1. NiZrP2 in P4/nmm: GGA-PBEsol volume of the unit cell 113.0 Å³, number of formula units Z 2, volume per atom 14.13 Å³
2. Mn3WP2As2 in Pm, no. 6: GGA-PBEsol volume of the unit cell (8 atoms) 107.2 Å³
3. CaInBr3 in Pnma, no. 62: MACE-MPA-0 (machine-learned potential) volume of the unit cell (Z = 4) 731.8 Å³
4. Sc3CrAl3Si2 in P-62m, no. 189: r²SCAN volume of the unit cell 155.2 Å³, number of formula units Z 1, volume per atom 17.24 Å³